HSE06 hybrid DFT run on GeSe4Zn2 (I-4, no. 82) finished: ΔHf = -0.62 eV/atom
GGA-PBEsol run on GeNiPtSi (Pmn21, no. 31) finished: ΔHf = -0.54 eV/atom
MS-PBEl run on Al2O3 (P63/mmc, no. 194) finished: ΔHf = -2.92 eV/atom [experiment: Al2O3 (α, R-3c): formation enthalpy -1675.7 kJ/mol, or -3.4735 eV/atom]
PET-MAD-S 1.6 (machine-learned potential) run on AuCa2Pt5Y4 (I4/mmm, no. 139) finished: ΔHf = -1.15 eV/atom
MACE-MPA-0 (machine-learned potential) run on Na2O5Ti2 (C2/m, no. 12) finished: ΔHf = -2.79 eV/atom [experiment: Na2O5Ti2 (phase not stated): formation enthalpy -2539.7 kJ/mol (298 K)]
r2SCAN+SOC run on InSnZr (Cmcm, no. 63) (remark: doubtful: it includes the strain energy of another functional's geometry) finished: ΔHf = -0.43 eV/atom
r2SCAN meta-GGA run on C4Ni13Sc4 (Cmmm, no. 65) finished: ΔHf = -0.31 eV/atom
r2SCAN meta-GGA run on B3Co4 (C2/c, no. 15) finished: ΔHf = -0.17 eV/atom